Computed values

Calculations on RuCo4Ni3 (space group Pmmm) with r2SCAN (remark: doubtful: it includes the strain energy of another functional's geometry) yield an energy of formation of 0.06 eV per atom.